Task: estimate the mBEEF result for Al₃Dy (#221).
Answer: unit cell volume 75.58 Å³ and number of formula units Z 1

Task: estimate the r2SCAN+rVV10 result for GaI₂Cl (#2).
Answer: unit cell volume (Z = 2) 296.7 Å³

Q: What does DFT (r2SCAN) give for InSc₂N₃ (#164)?
A: The unit cell volume is 70.76 Å³ and the number of atoms in the cell is 6.

Task: estimate the DFT-PBEsol result for Ga₅In₂P₄As₃ (#8).
Answer: unit cell volume (28 atoms) 631.9 Å³ and volume per atom 22.57 Å³